compound & theory & minimum interfacial distance [angstrom] & interface dipole potential step ΔV [eV] \\
\hline
film of LaSn$_{3}$(110) on AlAs(110) & r2SCAN+rVV10 & 2.72 & -0.581 \\
film of TiN(100) on NaMgF$_{3}$(001) & r2SCAN+rVV10 & 2.05 & 0.215 \\